Computed values

Compound & Symmetry & Theory & Highest Γ-point phonon frequency without LO–TO splitting [1/cm] \\
\hline
LuSc₃Mo₄C₈ & P-3m1 & r²SCAN & 647 \\